Simulation summary

We ran DFT (PBEsol) on monoclinic SrSi4O9 in C2, #5 and found that its frequency of the lowest Γ-point optical mode (negative values denote imaginary frequencies) is 67.16 1/cm, its mean clamped-ion dielectric constant is 3.060 and its long-wavelength refractive index n_∞ averaged over polarisation directions is 1.749. We ran r2SCAN meta-GGA on SrSi2 in P4332 and found that its mass density is 3.41 g/cm^3, its E_compound − E_competing phases is -30 meV/atom, its cohesive energy per atom is 4.13 eV atom⁻¹ and its DOS at the Fermi level is 0.10 per eV per atom. Experiment gives SrSi2 (P4332) a density of 3.35 g/cm³ (cubic).